Calculated properties

r2SCAN+rVV10 gives cubic Fe3O4 (100) on rhombohedral NaYS2 (10-14) (remark: this method failed a lab check: work of separation) a work of separation of 1.03 J m⁻².
r2SCAN predicts that Ta2VB2 (space group P4/mbm) has a V NQCC (absolute value) of 0.397 MHz, a highest V NQR frequency of 0.085 MHz, an EFG V_zz (B) of 0.13 ×10²¹ V/m², a η of the EFG at B of 0.33, a B NQCC (absolute value) of 0.127 MHz and a highest B NQR frequency of 0.065 MHz.
r2SCAN predicts that La2Pt3ZnGa4 (space group P-4m2) has an average atomic basin volume of lanthanum from Bader analysis of 21.5 Å3, an average atomic basin volume of platinum from Bader analysis of 25.3 Å3, an average atomic basin volume of zinc from Bader analysis of 16.2 Å3 and an average atomic basin volume of gallium from Bader analysis of 15.2 Å3.
PBEsol gives Sr3FeNb2O9 (space group P-3m1) a total magnetic moment per atom of 0.27 μ_B/atom.
r2SCAN gives Fe4Pd15Zn (space group P4/mmm) a Fe 3d projected DOS at the Fermi level (states/eV per Fe atom) of 0.35, a Pd 4d projected DOS at the Fermi level (states/eV per Pd atom) of 0.58 and a Zn 3d projected DOS at the Fermi level (states/eV per Zn atom) of 0.012.
r2SCAN gives CaGa2SnO6 (space group R3) a number of 5p electrons per tin atom in filled states of 0.9, an occupied Sn 5p band centre relative to the VBM of -3.25 eV, a number of 2p electrons per oxygen atom in filled states of 5.0 and an occupied O 2p band centre relative to the VBM of -1.88 eV.
r2SCAN shifted to the HSE06 gap gives Gd2Si2O7 (space group P-1) a threshold energy for direct absorption of 1 per micrometer of 6.80 eV, a calculated E_onset − E_g of 0.39 eV, a threshold energy for direct absorption of 10 per micrometer of 7.39 eV, a 589 nm absorption coefficient due to k-conserving transitions of 0.00 per μm and an ideal PCE at 0.5 μm absorber thickness (direct transitions only) of 0.0 %.
r2SCAN gives Pt2Co3 (space group R-3m) (using the Pt2Cu3 cell parameters) a density of states within about 0.2 eV of the Fermi energy of 0.838 states/eV per atom, a spin polarisation of the electronic states near the Fermi level of -61.65 % and a maximum atom-resolved spin moment of 2.090 μB.
r2SCAN gives recoil-free γ-ray resonance absorption by iridium-193 in CoIr7 (space group Fm-3m) a mean isomer shift δ with respect to metallic iridium of 0.22 mm/s.
r2SCAN gives Nb2RuPd (space group P4/mmm) an average atomic basin volume of niobium from Bader analysis of 14.0 Å3, an average atomic basin volume of ruthenium from Bader analysis of 17.3 Å3 and an average atomic basin volume of palladium from Bader analysis of 18.7 Å3.
HSE06 gives RbCa2TaO5 (space group Immm) a calculated bandgap energy of 4.70 eV.
r2SCAN+U+rVV10 predicts that NH4Co(HCO2)Cl2 (space group C2/c) has an energy above the convex hull of 51 meV atom⁻¹ and a crystal density of 2.31 g/cm^3.